When BrSY (space group Pmmn, no. 59) is calculated with r2SCAN+D4, the unit-cell volume (6 atoms) is 178.3 Å³ and the volume per atom is 29.72 Å³.